formula  symmetry  system  theory  result
perovskite LaWN$_{3}$  -  -  DFT (r2SCAN)  mean on site force constant (La) 142 N/m; mean on site force constant (W) 501 N/m; mean on site force constant (N) 239 N/m
Sr$_{3}$Ge$_{2}$N$_{2}$  P2$_{1}$/m  -  DFT (r2SCAN)  daylight through a 10 nm film 51 %; width of hyperbolic range 0.80 eV; mean interband ε2 from 800 to 2500 nm 1.0
Rb2SnTe3  P-1  temperature: 300  Boltzmann equation in PET-MAD, on a structure that the potential relaxed and DFT didn't  share of the lattice thermal conductivity that is tunnelling between modes at 300 K by the Boltzmann equation in a learned potential 28.21 %; share of the heat-carrying phonons' scattering that is by four-phonon collisions at 300 K by the Boltzmann equation in a learned potential 13.4 %; free path beyond which half of the heat is carried at 300 K by the Boltzmann equation in a learned potential 5.5 nm; lattice thermal conductivity along a at 300 K by the Boltzmann equation in a learned potential 0.40 W/(m K); lattice thermal conductivity along b at 300 K by the Boltzmann equation in a learned potential 0.29 W/(m K); lattice thermal conductivity along c at 300 K by the Boltzmann equation in a learned potential 0.32 W/(m K)
FeSn$_{2}$  Fm-3m  -  DFT (r2SCAN)  states at Fermi level with spin-orbit coupling 0.49 per eV per atom
YInTiO5  C2/m  -  DFT (r2SCAN)  net moment 0.00 μB per atom
BaNi2(PO4)2  R-3  -  r2SCAN+U  rms displacement at 298 K (O, c) 0.092 Å; rms displacement at 298 K (O, perpendicular to c) 0.079 Å
O3-type NaCrS$_{2}$  R-3m  -  DFT (r2SCAN)  electron mass (in the ab plane) 0.65 m_e; electron mass (along c) 1.2 m_e
CeLuCu2O2Te2  P4mm  -  DFT (r2SCAN)  cohesive energy 5.24 eV/atom; density 7.98 g/cm³; formation energy with spin-orbit coupling -1.945 eV/atom
Ag2MoO4  Fd-3m  -  DFT (r2SCAN)  highest polar longitudinal frequency 861 cm-1
MnCoAl$_{2}$  I4/mmm  -  phonons alone in PBEsol, with the spins held in order, at 300 K  phonon-limited resistivity at 300 K 34.95 μΩ cm; phonon-limited mean free path of electrons at 300 K 5.1 nm
Pm-3m TbMg(110) on Pnma TiSi(001), fit 2  -  -  r2SCAN+rVV10  work of separation 2.41 J/m²; shortest distance across 2.66 Å; contact potential -0.238 eV
Mn$_{2}$CrO$_{4}$  C2/c  temp. 600 K  r2SCAN+U  lattice thermal conductivity within one 100 nm grain (a) 5.6 W/(m K); lattice thermal conductivity within one 100 nm grain (b) 5.9 W/(m K); lattice thermal conductivity within one 100 nm grain (c) 5.8 W/(m K)